DFT results

With r2SCAN+U, we obtain for Ni2Co3Te3O16 (Cm) an energy above the convex hull of 160 meV/atom, a ρ_calc of 5.68 g/cm³ and a ΔHf (incl. SOC) of -1.010 eV atom⁻¹.
Calculations on Mg2ZnMoN4 (I-42m) with DFT (r2SCAN) yield an energy above the convex hull of 34 meV/atom, a cohesive energy per atom of 4.46 eV atom⁻¹ and a ρ_calc of 4.40 g/cm³.
Calculations on CeYbCuTe3 (Cmcm) with r2SCAN+rVV10 yield an energy above the convex hull of 80 meV/atom, a cohesive energy per atom of 4.35 eV atom⁻¹, a ρ_calc of 7.20 g/cm³ and a ΔHf (incl. SOC) of -1.289 eV atom⁻¹.
With r2SCAN+rVV10, we obtain for AgS2O6F2 (P-1) an energy above the convex hull of 0.0 meV/atom, a cohesive energy per atom of 3.91 eV atom⁻¹ and a ρ_calc of 3.29 g/cm³.
With r2SCAN+U, we obtain for TlCeCoF6 (P-31c) an energy above the convex hull of 138 meV/atom and a ρ_calc of 5.01 g/cm³.
Calculations on Cs2RbF3 (I4/mmm) with DFT (r2SCAN) yield an energy above the convex hull of 10 meV/atom, a cohesive energy per atom of 3.64 eV atom⁻¹ and a ρ_calc of 4.40 g/cm³.
With r2SCAN+rVV10, we obtain for Rb3Sc3US8 (R-3m) an energy above the convex hull of 4 meV/atom, a cohesive energy per atom of 5.03 eV atom⁻¹, a ρ_calc of 3.75 g/cm³ and a ΔHf (incl. SOC) of -1.981 eV atom⁻¹.
With DFT (r2SCAN), we obtain for PbMg(SO4)2 (C2/m) an energy above the convex hull of 0.0 meV/atom, a cohesive energy per atom of 4.62 eV atom⁻¹, a ρ_calc of 4.41 g/cm³ and a ΔHf (incl. SOC) of -1.824 eV atom⁻¹.
With r2SCAN+U, we obtain for TlCoScF6 (C2/m) an energy above the convex hull of 31 meV/atom, a ρ_calc of 4.61 g/cm³ and a ΔHf (incl. SOC) of -3.085 eV atom⁻¹.
Calculations on C12H13N7O3 (P-1) with r2SCAN+rVV10 yield an energy above the convex hull of 174 meV/atom, a cohesive energy per atom of 4.95 eV atom⁻¹ and a ρ_calc of 1.61 g/cm³.
Calculations on K3Y2InSe6 (C2/m) with r2SCAN+rVV10 yield an energy above the convex hull of 37 meV/atom, a cohesive energy per atom of 4.23 eV atom⁻¹ and a ρ_calc of 4.35 g/cm³.
With DFT (r2SCAN), we obtain for Ca3NpO6 (R-3) an energy above the convex hull of 0.0 meV/atom, a cohesive energy per atom of 6.10 eV atom⁻¹, a ρ_calc of 5.00 g/cm³ and a ΔHf (incl. SOC) of -3.361 eV atom⁻¹.
With r2SCAN+rVV10, we obtain for KCaPuBr6 (P-31c) an energy above the convex hull of 31 meV/atom, a cohesive energy per atom of 3.81 eV atom⁻¹, a ρ_calc of 4.09 g/cm³ and a ΔHf (incl. SOC) of -2.044 eV atom⁻¹.
Calculations on C13H13N3O (Pc) with r2SCAN+rVV10 yield an energy above the convex hull of 159 meV/atom, a cohesive energy per atom of 5.04 eV atom⁻¹ and a ρ_calc of 1.38 g/cm³.
Experiment gives Na3Mg(CO3)(PO4) (P21/m) a density of 2.72 g/cm³ (bradleyite, 293 K). Calculations on bradleyite (Na3Mg(CO3)(PO4)) with DFT (r2SCAN) yield an energy above the convex hull of 0.0 meV/atom, a cohesive energy per atom of 5.10 eV atom⁻¹ and a ρ_calc of 2.77 g/cm³.
Calculations on Bi2CuVO7 (P-1) with DFT (r2SCAN) yield an energy above the convex hull of 53 meV/atom, a cohesive energy per atom of 4.55 eV atom⁻¹, a ρ_calc of 7.14 g/cm³ and a ΔHf (incl. SOC) of -1.457 eV atom⁻¹.
Calculations on NaPbInF6 (P42nm) with DFT (r2SCAN) yield an energy above the convex hull of 33 meV/atom, a cohesive energy per atom of 4.05 eV atom⁻¹, a ρ_calc of 5.18 g/cm³ and a ΔHf (incl. SOC) of -2.718 eV atom⁻¹.
Calculations on Ba2CaP2 (P2_1/c) with r2SCAN+rVV10 yield an energy above the convex hull of 0.0 meV/atom, a cohesive energy per atom of 4.06 eV atom⁻¹ and a ρ_calc of 3.78 g/cm³.
Calculations on Ag3HgVO4 (P1) with r2SCAN+U yield an energy above the convex hull of 0.0 meV/atom, a ρ_calc of 7.67 g/cm³ and a ΔHf (incl. SOC) of -1.129 eV atom⁻¹.
With DFT (r2SCAN), we obtain for RbKGa3 (I4/mmm) an energy above the convex hull of 2 meV/atom, a cohesive energy per atom of 2.24 eV atom⁻¹ and a ρ_calc of 3.89 g/cm³.
Calculations on CeRhSe3 (Pnma) with DFT (r2SCAN) yield an energy above the convex hull of 0.0 meV/atom, a cohesive energy per atom of 4.77 eV atom⁻¹ and a ρ_calc of 7.28 g/cm³.
With DFT (r2SCAN), we obtain for Pb2BiAlS5 (Cmc2_1) an energy above the convex hull of 16 meV/atom, a cohesive energy per atom of 3.69 eV atom⁻¹, a ρ_calc of 6.10 g/cm³ and a ΔHf (incl. SOC) of -0.673 eV atom⁻¹.
Calculations on Rb3AuSi4 (Pmmn) with DFT (r2SCAN) yield an energy above the convex hull of 0.0 meV/atom, a cohesive energy per atom of 3.25 eV atom⁻¹, a ρ_calc of 3.67 g/cm³ and a ΔHf (incl. SOC) of -0.212 eV atom⁻¹.
With r2SCAN+rVV10, we obtain for AgAl5Se8 (P-42m) an energy above the convex hull of 14 meV/atom, a cohesive energy per atom of 4.01 eV atom⁻¹ and a ρ_calc of 4.24 g/cm³.
Calculations on K2W(O2)4 (R-3c) with DFT (r2SCAN) yield an energy above the convex hull of 280 meV/atom, a cohesive energy per atom of 4.18 eV atom⁻¹, a ρ_calc of 3.95 g/cm³ and a ΔHf (incl. SOC) of -1.234 eV atom⁻¹.
Calculations on SrLaI5 (P2_1/m) with r2SCAN+rVV10 yield an energy above the convex hull of 49 meV/atom, a cohesive energy per atom of 3.72 eV atom⁻¹, a ρ_calc of 4.81 g/cm³ and a ΔHf (incl. SOC) of -1.780 eV atom⁻¹.
Calculations on RbAc2NpO6(O2) (P2/m) with DFT (r2SCAN) yield an energy above the convex hull of 81 meV/atom, a cohesive energy per atom of 5.70 eV atom⁻¹, a ρ_calc of 7.36 g/cm³ and a ΔHf (incl. SOC) of -2.825 eV atom⁻¹.
With DFT (r2SCAN), we obtain for LaTaO3(TeO3) (P-1) an energy above the convex hull of 1 meV/atom, a cohesive energy per atom of 6.18 eV atom⁻¹, a ρ_calc of 6.93 g/cm³ and a ΔHf (incl. SOC) of -2.710 eV atom⁻¹.
Calculations on Na3Ca2EuBiSb2 (Amm2) with r2SCAN+rVV10 yield an energy above the convex hull of 4 meV/atom, a cohesive energy per atom of 2.96 eV atom⁻¹, a ρ_calc of 4.72 g/cm³ and a ΔHf (incl. SOC) of -0.915 eV atom⁻¹.
With r2SCAN+rVV10, we obtain for VSe2 (P-6m2) an energy above the convex hull of 6 meV/atom, a cohesive energy per atom of 4.30 eV atom⁻¹ and a ρ_calc of 5.63 g/cm³.
Calculations on Sr6GeO8 (Fm-3m) with DFT (r2SCAN) yield an energy above the convex hull of 143 meV/atom, a cohesive energy per atom of 5.22 eV atom⁻¹ and a ρ_calc of 4.80 g/cm³.
In the lab, NaNdP4O12 (P21/c) shows a density of 3.45 g/cm³. With DFT (r2SCAN), we obtain for NaNdP4O12 (P21/c) (remark: 4f levels left out) an energy above the convex hull of 0.0 meV/atom and a ρ_calc of 3.40 g/cm³.